Computed values

At the r²SCAN level, VWP (Pnma, No. 62) shows a conventional cell volume (12 atoms) of 158.3 Å³ and a volume per atom of 13.19 Å³. According to r²SCAN, calcite-type FeBO3 (R-3c) has a volume of the unit cell (hexagonal axes, 30 atoms) of 268.2 Å³. According to r²SCAN, In6AsSb5 (Cm) has a unit-cell volume (24 atoms) of 818.1 Å³. At the r²SCAN level, Na2AuSb (Cmcm, No. 63) shows a unit cell volume (Z = 4) of 411.4 Å³.